Calculated properties

## Chevrel-phase Mo3Se4
r2SCAN results
average Mo Bader charge: 0.88 e
average Se Bader charge: -0.66 e

## Ba2Pd3Ga4Ge (P-4m2)
r2SCAN results
L* value: 84
redness (a*): -2
b* value: 12
chroma in the CIE L*a*b* colour space: 12

## FeLiI4 (P-42c)
r2SCAN with spin–orbit coupling results
μ_orb of Fe (spins ∥ c): 0.112 Bohr magnetons
mL(Fe) with spins along the a direction: 0.116 Bohr magnetons

## Ru3Ba2O9 (I23), double counting: following, bands: r2scan, kelvin: 600
r2SCAN+DMFT at 600 K results
smaller of the magnetic-ion shares of the valence and conduction band edge states in DMFT, taken as 0 when no gap exists or a wide band sets it: 0.00 %